When LaOs2Si2 in I4/mmm is calculated with r²SCAN, the total e–ph coupling constant is 0.26, the relative contribution of the three lowest phonon branches to λ is 33 %, the superconducting critical temperature Tc is 0.00 K, the anisotropic superconducting transition temperature is 0.00 K, the renormalized Sommerfeld coefficient γ0(1 + λep) is 5.9 mJ/(K² mol of formula units) and the D(EF) including both spins is 0.40 per eV per atom.